Simulation summary

r2SCAN meta-GGA predicts that Cu3NbTe2S2 (Cmm2) has a powder d_eff of 19.4 pm/V, a maximum SHG coefficient d for parallel pump and harmonic polarizations of 29.1 pm/V and a Miller coefficient of 0.066 pm/V.
r2SCAN meta-GGA gives rhombohedral Ge3(PO4)F3 (R3) a powder d_eff of 0.53 pm/V, a maximum SHG coefficient d for parallel pump and harmonic polarizations of 0.72 pm/V and a Miller coefficient of 0.064 pm/V.
r2SCAN meta-GGA gives tetragonal Tl2HgSiSe4 (I-42m) a powder d_eff of 11.3 pm/V, a maximum SHG coefficient d for parallel pump and harmonic polarizations of 15.5 pm/V and a Miller coefficient of 0.025 pm/V.
r2SCAN meta-GGA gives tetragonal SiS2 (I-42d) a powder d_eff of 9.47 pm/V, a maximum SHG coefficient d for parallel pump and harmonic polarizations of 12.9 pm/V and a Miller coefficient of 0.166 pm/V.
r2SCAN meta-GGA predicts that monoclinic Zr3O3N2 (Cm) has a powder d_eff of 4.92 pm/V, a maximum SHG coefficient d for parallel pump and harmonic polarizations of 8.30 pm/V and a Miller coefficient of 0.058 pm/V.
r2SCAN meta-GGA gives half-Heusler NbRuSb (F-43m) a powder d_eff of 71.3 pm/V, a maximum SHG coefficient d for parallel pump and harmonic polarizations of 97.4 pm/V, a refraction index of 4.485 and a Miller coefficient of 0.010 pm/V.
r2SCAN meta-GGA predicts that CuAu-ordered In0.5Ga0.5P (P-4m2) has a powder d_eff of 48.6 pm/V, a maximum SHG coefficient d for parallel pump and harmonic polarizations of 66.4 pm/V and a Miller coefficient of 0.075 pm/V.
r2SCAN meta-GGA predicts that rhombohedral ScInSeS (R3m) has a powder d_eff of 32.2 pm/V, a maximum SHG coefficient d for parallel pump and harmonic polarizations of 67.4 pm/V and a Miller coefficient of 0.044 pm/V.